Q: What does Boltzmann equation in r2SCAN, with K's mass set to 7 give for K2SiN2 (Ibam) (temperature: 300, mass of: K, mass: 7.0)?
A: The Tr(κ_ph)/3 at T = 300 K from the phonon Boltzmann equation at the r2SCAN level, with one atomic species assigned a different mass is 7.41 W/(m·K), the maximum directional κ_L at 300 K from the r2SCAN phonon Boltzmann transport equation with one element's mass modified is 17.23 W/(m·K), the κ_lat along the lowest-conductivity axis (T = 300 K, BTE, r²SCAN, mass of one atomic species changed) is 2.48 W/(m·K), the r2SCAN-BTE phonon thermal conductivity anisotropy factor (highest/lowest direction) at 300 K after changing the atomic mass of one element is 6.94, the direction-averaged κ_L at 300 K without isotope scattering (r2SCAN phonon BTE, modified atomic mass for one element) is 7.44 W/(m·K) and the average frequency-normalised phonon broadening at 300 K from Boltzmann transport in r2SCAN with a modified mass for one element is 3.17 %.

Q: What does r2SCAN give for RuPdSi (F-43m, No. 216)?
A: The E_form is -0.45 eV per atom.